Simulation summary

When ZnMnIn2F6 (Fm-3m) is calculated with r2SCAN+U shifted to the HSE06 gap, the direct optical absorption onset E_onset at 10 μm⁻¹ is 4.15 eV, the α_dir(589 nm) is 0.00 per μm and the ideal solar cell efficiency for a 0.5 μm thick absorber with direct absorption only is 0.0 %.

When NaPtO(SO4) (C2/c) is calculated with r2SCAN shifted to the HSE06 gap, the direct optical absorption onset E_onset at 10 μm⁻¹ is 1.49 eV and the ideal solar cell efficiency for a 0.5 μm thick absorber with direct absorption only is 32.1 %.

When strontium indium oxide (SrIn2O4) (Fd-3m) is calculated with r2SCAN shifted to the HSE06 gap, the direct optical absorption onset E_onset at 10 μm⁻¹ is 4.53 eV, the α_dir(589 nm) is 0.00 per μm and the ideal solar cell efficiency for a 0.5 μm thick absorber with direct absorption only is 0.2 %.

When C6 Cs2 Fe1 Li1 N6 (Fm-3m) is calculated with r2SCAN shifted to the HSE06 gap, the direct optical absorption onset E_onset at 10 μm⁻¹ is 3.23 eV, the α_dir(589 nm) is 0.00 per μm and the ideal solar cell efficiency for a 0.5 μm thick absorber with direct absorption only is 1.3 %.

We ran r2SCAN+U shifted to the HSE06 gap on FeSc2VO6 (P1) and found that its direct optical absorption onset E_onset at 10 μm⁻¹ is 1.98 eV and its ideal solar cell efficiency for a 0.5 μm thick absorber with direct absorption only is 19.7 %.